Computed values

ZnB12O14(OH)10 (space group P21/c)
functional: LAK
unit-cell volume: 839.4 Å³
number of formula units Z: 2